Bi₃Ca₈Sb₃ in No. 5, 600 K | r2SCAN+rVV10 (remark: metallic, and in good metals electrons carry most of the heat; the lattice part leaves out scattering by electrons, so may be too high) | lattice thermal conductivity within one 100 nm grain (a) 0.52 W/(m K) | lattice thermal conductivity within one 100 nm grain (b) 0.51 W/(m K) | lattice thermal conductivity within one 100 nm grain (c) 0.51 W/(m K)
Al₄As₄SeZn in No. 160, 300 K | r2SCAN | lattice thermal conductivity within one 100 nm grain (a) 14 W/(m K) | lattice thermal conductivity within one 100 nm grain (b) 14 W/(m K) | lattice thermal conductivity within one 100 nm grain (c) 4.2 W/(m K)
CCaO₅Te in No. 61, 600 K | r2SCAN | lattice thermal conductivity within one 100 nm grain (a) 0.97 W/(m K) | lattice thermal conductivity within one 100 nm grain (b) 1.2 W/(m K) | lattice thermal conductivity within one 100 nm grain (c) 0.97 W/(m K)
Mg₂Ni₃O₈ in No. 12, 300 K | r2SCAN+U | lattice thermal conductivity within one 100 nm grain (a) 9.2 W/(m K) | lattice thermal conductivity within one 100 nm grain (b) 17 W/(m K) | lattice thermal conductivity within one 100 nm grain (c) 17 W/(m K)
AgPdO(PO4) in P-1, at 300 K | r2SCAN | lattice thermal conductivity within one 100 nm grain (a) 2.1 W/(m K) | lattice thermal conductivity within one 100 nm grain (b) 1.4 W/(m K) | lattice thermal conductivity within one 100 nm grain (c) 1.9 W/(m K)
AgBiP₂S₆ in No. 2, 300 K | r2SCAN+rVV10 | lattice thermal conductivity within one 100 nm grain (a) 0.67 W/(m K) | lattice thermal conductivity within one 100 nm grain (b) 0.50 W/(m K) | lattice thermal conductivity within one 100 nm grain (c) 0.64 W/(m K)
EuTaO4 in P2/c, at 300 K | r2SCAN | lattice thermal conductivity within one 100 nm grain (a) 5.1 W/(m K) | lattice thermal conductivity within one 100 nm grain (b) 3.9 W/(m K) | lattice thermal conductivity within one 100 nm grain (c) 5.6 W/(m K)
CoLiN₂Sr₂ in No. 136, 600 K | r2SCAN | lattice thermal conductivity within one 100 nm grain (a) 3.8 W/(m K) | lattice thermal conductivity within one 100 nm grain (b) 3.8 W/(m K) | lattice thermal conductivity within one 100 nm grain (c) 2.4 W/(m K)
CrCuS₃Sr in No. 63, 300 K | r2SCAN | lattice thermal conductivity within one 100 nm grain (a) 4.4 W/(m K) | lattice thermal conductivity within one 100 nm grain (b) 1.9 W/(m K) | lattice thermal conductivity within one 100 nm grain (c) 2.1 W/(m K)
CoF₆Ti in No. 148, 300 K | r2SCAN+U | lattice thermal conductivity within one 100 nm grain (a) 3.3 W/(m K) | lattice thermal conductivity within one 100 nm grain (b) 3.3 W/(m K) | lattice thermal conductivity within one 100 nm grain (c) 4.2 W/(m K)
barium thioaluminate in No. 97, 300 K | r2SCAN+rVV10 | lattice thermal conductivity within one 100 nm grain (a) 1.8 W/(m K) | lattice thermal conductivity within one 100 nm grain (b) 1.8 W/(m K) | lattice thermal conductivity within one 100 nm grain (c) 7.8 W/(m K)
As₂HgO₆ in No. 162, 600 K | r2SCAN | lattice thermal conductivity within one 100 nm grain (a) 5.1 W/(m K) | lattice thermal conductivity within one 100 nm grain (b) 5.1 W/(m K) | lattice thermal conductivity within one 100 nm grain (c) 1.6 W/(m K)
CdGaSbSe in R3m, at 300 K | r2SCAN+rVV10 | lattice thermal conductivity within one 100 nm grain (a) 4.7 W/(m K) | lattice thermal conductivity within one 100 nm grain (b) 4.7 W/(m K) | lattice thermal conductivity within one 100 nm grain (c) 3.5 W/(m K)
AlIn₂MoO₆ in No. 146, 300 K | r2SCAN+U | lattice thermal conductivity within one 100 nm grain (a) 6.1 W/(m K) | lattice thermal conductivity within one 100 nm grain (b) 6.1 W/(m K) | lattice thermal conductivity within one 100 nm grain (c) 5.6 W/(m K)
La2CuN2F2 in I4/mmm, at 600 K | r2SCAN (remark: metallic, and in good metals electrons carry most of the heat; the lattice part leaves out scattering by electrons, so may be too high) | lattice thermal conductivity within one 100 nm grain (a) 2.7 W/(m K) | lattice thermal conductivity within one 100 nm grain (b) 2.7 W/(m K) | lattice thermal conductivity within one 100 nm grain (c) 1.5 W/(m K)
MoN2 in P63/mmc, at 300 K | r2SCAN | lattice thermal conductivity within one 100 nm grain (a) 47 W/(m K) | lattice thermal conductivity within one 100 nm grain (b) 47 W/(m K) | lattice thermal conductivity within one 100 nm grain (c) 38 W/(m K)
Bi₂IO₄Yb in No. 123, 600 K | r2SCAN | lattice thermal conductivity within one 100 nm grain (a) 3.3 W/(m K) | lattice thermal conductivity within one 100 nm grain (b) 3.3 W/(m K) | lattice thermal conductivity within one 100 nm grain (c) 0.62 W/(m K)